First-principles data

We ran r2SCAN+rVV10 on NaLi<sub>2</sub>TaSe<sub>4</sub> (P-42m) and found that its electron DOS effective mass is 1.8 m0, its conduction band effective density of states N<sub>c</sub> at 300 K is 5.8e+19 cm⁻³, its energy distance from the lowest conduction band to the next is 0.07 eV, its effective hole mass is 2.2 m0, its m<sub>h</sub>* (DOS) is 4.0 m0 and its 300 K effective density of valence-band states N<sub>V</sub> is 2e+20 cm⁻³.